First-principles data

BaCu (P63/mmc) was studied in PBEsol, where its phonon-limited resistivity at 300 K along the best direction equals 23.62 μΩ cm, its ratio of the highest to the lowest resistivity by direction equals 1.34 and its resistivity at 300 K of a square wire 8 nm wide equals 47.4 μΩ cm.
Within r2SCAN, LuO4SbTh2 (P4/mmm) is found to have a net magnetic moment of 0.00 μB per atom.